DFT results

NpO12Pu3Rb4 (I4/mmm)
functional: r2SCAN+U
sizes of spin moments (with spin-orbit coupling, Np): 0.99 μB

BaIrO2 (Cmcm)
functional: r²SCAN
sizes of spin moments (with spin-orbit coupling, Ir): 0.15 μB

LuO4Pu (P4/mmm)
functional: r²SCAN
sizes of spin moments (with spin-orbit coupling, Pu): 2.75 μB
net spin moment (with spin-orbit coupling): 2.86 μB per formula unit

Ni6SnZn (P-6m2)
functional: r²SCAN
sizes of spin moments (with spin-orbit coupling, Ni): 0.38 μB